We ran r²SCAN on a (10-11) slab of C2HfTi2 in #166 (terminated by half a plane of Hf, with Ti beneath) and found that its vacuum work function is 3.12 eV. We ran r²SCAN on F8Rb3Tc in #186 and found that its effective electron mass in the c direction is 27 m_0. We ran r²SCAN+rVV10 shifted to the HSE06 gap on C20H17NO8S2 in #1 and found that its E_onset (direct absorption, α = 1/μm) is 3.71 eV, its calculated E_onset − E_g is 0.06 eV, its E_onset (direct absorption, α = 10/μm) is 3.80 eV, its direct-transition absorption coefficient α(589 nm) is 0.00 per μm and its ideal PCE at 0.5 μm absorber thickness (direct transitions only) is 0.5 %. When F6Mn2Na4O7P2 in #13 is calculated with r²SCAN+U, the rate of change of the band gap with pressure is -39.4 meV/GPa, the calculated volumetric deformation potential of the energy gap is 2.06 eV, the calculated derivative of the smallest direct gap with respect to ln V is 0.44 eV, the volume dependence of the magnetic moment, ∂ln m/∂ln V is 0.07 and the bulk modulus is 52.2 GPa. We ran r²SCAN on Mg4Ni in #72 and found that its N(E_F) is 0.35 per eV per atom. We ran r²SCAN on LaCo3Cu2 in P6/mmm and found that its C_abs/V of a small sphere in water (400–700 nm) is 13 μm²/μm³ and its C_abs/V of a small sphere in water (700–1350 nm) is 4.3 μm²/μm³. We ran HSE06 with spin–orbit coupling on BiInS2Se in #11 and found that its intrinsic Seebeck coefficient at 900 K is -294 uV/K. We ran r²SCAN on BiCrO4F in C2/m and found that its Δa/a (%) per 1% ΔV/V is 0.56, its per cent change in b-axis length for a unit-cell volume change of 1 per cent is 0.19 and its linear strain along c (%) per 1% increase in volume is 0.33. We ran r²SCAN on LaCo2Al5 in Immm and found that its enthalpy of formation is -0.47 eV per atom. We ran r²SCAN on Ca6HfO8 in #225 (at 300 K) and found that its lattice heat conductivity is 7.6 W/mK, its k_L (no isotope scattering) is 7.6 W/mK, its κ_ph with boundary scattering for 100 nm grains is 4.5 W/mK, its lattice thermal diffusivity α_L is 3.2 mm²/s, its C_V per unit volume is 2.36 MJ/(m³ K) and its heat-capacity-weighted anharmonic phonon linewidth as a percentage of frequency is 1.8. When ZrP2S6 in R3 is calculated with r²SCAN with spin–orbit coupling, the valence-band spin splitting is 9 meV and the conduction band spin-splitting energy is 35 meV. When a (001) slab of Hf2O7Sr3 in #68 (terminated by 2 O, with Sr3Hf2O3 beneath, from the bulk band edges) is calculated with HSE06, the surface ionization potential (IP) is 6.73 eV. We ran r²SCAN with HSE06's shift on As0.45Se0.4In0.15 glass (remark: a learned potential made the glass; this method failed a lab check: Tauc gap, between like materials) and found that its calculated optical gap E_opt from Tauc extrapolation is 1.126 eV. When AlMn2O4 in #62 is calculated with r²SCAN+U, the average Mn Bader charge is 1.70 e, the average Al Bader charge is 2.54 e and the average O Bader charge is -1.48 e. When holes in Cu2HgSnSeS3 in Cm is calculated with HSE06 with spin–orbit coupling, the maximum power factor divided by relaxation time at room temperature is 13 ×10¹⁰ W/(m K² s), the maximum power factor divided by relaxation time at 600 K is 39 ×10¹⁰ W/(m K² s) and the maximum power factor divided by relaxation time at 900 K is 67 ×10¹⁰ W/(m K² s). We ran r²SCAN on AlGe2ScZn in #156 and found that its nearest-neighbour Zn–Ge distance is 2.48 Å, its nearest-neighbour Al–Ge distance is 2.52 Å and its nearest-neighbour Sc–Ge distance is 2.79 Å. When Pt9Sn2Zr in #123 is calculated with r²SCAN, the EFG V_zz (Zr) is 0.12 ×10²¹ V/m², the electric field gradient asymmetry η at the zirconium nucleus is 0.00, the magnitude of e²qQ/h at the Zr site is 0.518 MHz, the highest ν_NQR(Zr) is 0.155 MHz, the EFG V_zz (Sn) is 1.20 ×10²¹ V/m² and the electric field gradient asymmetry η at the tin nucleus is 0.00. We ran r²SCAN+rVV10 on tin(II) fluoride in #164 and found that its monolayer IP is 5.31 eV, its electron affinity (EA) of a single layer is 1.36 eV, its geometric thickness of one layer (without vdW radii) is 5.28 Å, its monolayer strain on release from the crystal is -4.7 %, its stacking period per layer in the parent crystal is 4.45 Å and its shortest distance between atoms in adjacent layers is 2.91 Å. When In5Sc3 in #65 is calculated with LDA, the density of states within about 0.4 eV of the Fermi energy is 0.656 states/eV per atom. When ordered Zr2FePtSb0.5As1.5 in #5 (-4.5% biaxial strain in the (100) plane) is calculated with vdW-DF3-opt2, the calculated E_g^dir is 1.266 eV. When C14H13CoNO7 in #2 is calculated with r²SCAN+rVV10, the electron mass 3° off the a-axis is 1.2 m_0 and the effective electron mass along a direction 3° from [010] is 8.7 m_0. When Al2Ga6Y in #191 is calculated with PET-OMat-S (machine-learned potential), the V/N is 18.9 Å3/atom. We ran r²SCAN+U on CsF6FeGa in #74 and found that its calculated E_g^dir is 2.89 eV. When FeHfKS3 in #11 is calculated with r²SCAN with spin–orbit coupling, the Fe orbital moment for magnetization along [1 0 0.21] is 0.073 μB, the Hf orbital moment for magnetization along [1 0 0.21] is -0.019 μB, the μ_orb of Fe (spins ∥ b) is 0.071 μB and the μ_orb of Hf (spins ∥ b) is -0.016 μB. We ran r²SCAN on PrAsTe in Pnma and found that its crystallographic density D_x is 6.79 g/cm³ and its energy relative to competing phases is -57 meV atom⁻¹. We ran r²SCAN on AlPtTiZn in #216 (remark: metallic, and in good metals electrons carry most of the heat) and found that its B/G is 3.99, its longitudinal sound velocity v_L is 4.83 km/s, its S-wave velocity V_S is 2.09 km/s, its mean sound speed is 2.37 km/s, its θ_Debye is 286 K and its glass limit of κ_lat is 0.83 W/mK. When B2BaMgO5 in #5 (+1% biaxial strain in the (100) plane, other dimensions held) is calculated with GGA-PBEsol, the wavenumber of the lowest-lying optical phonon at the Brillouin zone centre (negative if imaginary) is 97.61 1/cm. We ran r²SCAN on TiPd9Zn2 in P4/mmm and found that its N(E_F) is 0.84 per eV per atom. When AgPoTl in #62 is calculated with r²SCAN+rVV10, the calculated E_g^dir is 0.49 eV and the calculated E_g (with SOC) is 0.00 eV. When C7Y4 in #14 is calculated with r²SCAN with spin–orbit coupling (remark: The undoped crystal's own electrons and holes change the coefficient by 10 μV/K or more up to 10¹⁹ per cm³ at 300 K, up to 10²⁰ at 600 K and up to 10²⁰ at 900 K, and the second set's often at heavier doping and lower temperature too. Those values, of which some even have their sign reversed, hang on the gap, and on giving electrons and holes the same relaxation time. r2SCAN usually makes a gap too narrow. HSE06 gives these bands a gap of 0.33 eV), the intrinsic σ/τ along the most conductive axis at room temperature is 1.2 ×10¹⁸ per Ω m s, the intrinsic σ/τ along the most conductive axis at 600 K is 4.5 ×10¹⁸ per Ω m s, the intrinsic σ/τ along the most conductive axis at 900 K is 9.1 ×10¹⁸ per Ω m s, the σ/τ (no doping, second principal direction, T = 300 K) is 0.62 ×10¹⁸ per Ω m s, the σ/τ (no doping, second principal direction, T = 600 K) is 2.5 ×10¹⁸ per Ω m s and the σ/τ (no doping, second principal direction, T = 900 K) is 5.2 ×10¹⁸ per Ω m s. When fluorine replacing oxygen in Al4O8Ti in #12 (site 4i at 0.17 0 0.23, in the growth that favours it most) is calculated with r²SCAN with HSE06 band edges (remark: further charges may be stable; Its formation energy is below zero at every Fermi level, so either the crystal takes up this defect in bulk, or a competing phase that would limit it isn't listed), the formation energy at the VBM for charge state +1 is -3.69 eV and the formation energy at the VBM for charge state 0 is -0.44 eV. When AlPt2Sc2 in #71 (on the lattice of Sc2Co2Al) is calculated with GGA-PBEsol, the density of states within about 0.2 eV of the Fermi energy is 0.724 states/eV per atom, the Voigt–Reuss–Hill shear modulus is 59.97 GPa, the Hill-averaged Young's modulus is 166.9 GPa, the Voigt-Reuss-Hill Poisson ratio ν_VRH is 0.392, the speed of sound (longitudinal, polycrystalline) is 5.537 km/s and the v_t (polycrystal) is 2.338 km/s.